DFT results

Calculations on Sc2S3 (R-3c) with PET-MAD-S 1.6+D3(BJ) (machine-learned potential) yield a unit cell volume (hexagonal axes, Z = 6) of 629.0 Å³.
Calculations on H4O3Sr (Pmc21) with PET-OMat-S+D3(BJ) (machine-learned potential) yield a cell volume (16 atoms) of 149.7 Å³ and a volume per atom of 9.354 Å³.
With r²SCAN, we obtain for F2NiS4W2 (P-3m1) a conventional cell volume (Z = 1) of 150.9 Å³ and a volume per atom of 16.77 Å³.
Calculations on BiNiNpO6 (P-31c) with r2SCAN+U yield a unit cell volume of 246.2 Å³ and a number of atoms in the cell of 18.
With r²SCAN, we obtain for ordered LiTa0.125Nb0.875O3 (R3) a cell volume V (hexagonal axes, 120 atoms) of 1268 Å³ and a volume per atom of 10.57 Å³.
Calculations on selenium oxybromide (C2/c) with r2SCAN+D4 yield a cell volume of 889.3 Å³, a number of atoms in the cell of 32 and a volume per atom of 27.79 Å³.
Calculations on silver indium sulfide (R-3m) with PET-OMat-S (machine-learned potential) yield a unit-cell volume (hexagonal axes) of 243.8 Å³, a number of atoms in the cell of 12 and a volume per atom of 20.32 Å³.
With GGA-PBEsol, we obtain for ordered Ga0.75Al0.25P0.5Sb0.5 (R3m) a volume of the conventional unit cell (hexagonal axes, 24 atoms) of 584.0 Å³.
Calculations on B2Co2FeNi (Fmm2) with TPSS yield a cell volume of 207.6 Å³ and a number of atoms in the cell of 24.
Calculations on AlGaPSb (Pmm2) with LDA yield a conventional cell volume of 94.86 Å³, a number of formula units Z of 1 and a volume per atom of 23.71 Å³.
Calculations on As2NiPd3 (Ibam) with r²SCAN yield a unit cell volume (Z = 4) of 367.4 Å³ and a volume per atom of 15.31 Å³.
Calculations on O2Sn2Ti5V (Amm2) with r²SCAN yield a unit cell volume of 294.5 Å³ and a number of formula units Z of 2.
Calculations on CaCu3O8Pt3 (R3) with r²SCAN yield a unit cell volume (hexagonal axes) of 518.4 Å³, a number of formula units Z of 3 and a volume per atom of 11.52 Å³.
Calculations on Se4Sr (Cmmm) with r²SCAN yield a unit-cell volume (10 atoms) of 292.0 Å³.
With r²SCAN, we obtain for Al3InSb4 (Pmm2) a unit cell volume of 246.1 Å³ and a number of formula units Z of 1.
Calculations on NaPt2Si2 (I4/mmm) with LDA yield a conventional cell volume (Z = 2) of 169.8 Å³.
Calculations on Rb4Li2BiSb (Pmma) with HSE06+D3 yield a volume of the conventional unit cell of 564.5 Å³ and a number of atoms in the cell of 16.
Calculations on Mg2N4SiSn (Ama2) with GGA-PBEsol yield a unit cell volume of 391.4 Å³ and a number of formula units Z of 4.
With r2SCAN+rVV10, we obtain for ZnGa2GeN4 (I-42m) a unit cell volume of 180.3 Å³ and a number of formula units Z of 2.
Calculations on Ni3PdSi4 (Pm) with MACE-MPA-0 (machine-learned potential) yield a cell volume of 102.1 Å³ and a number of atoms in the cell of 8.
Calculations on Ag2BaCa3 (C2/m) with r²SCAN yield a volume of the unit cell of 845.0 Å³ and a number of formula units Z of 4.
Calculations on GaLa3O (Pm-3m) with GGA-PBEsol yield a volume of the conventional unit cell (5 atoms) of 120.5 Å³ and a volume per atom of 24.11 Å³.
With GGA-PBEsol, we obtain for Br5Cs3Zn (I4/mcm) a unit-cell volume (36 atoms) of 1366 Å³ and a volume per atom of 37.94 Å³.
Calculations on Rh6SiZn5 (Immm) with r²SCAN yield a unit-cell volume of 314.6 Å³, a number of formula units Z of 2 and a volume per atom of 13.11 Å³.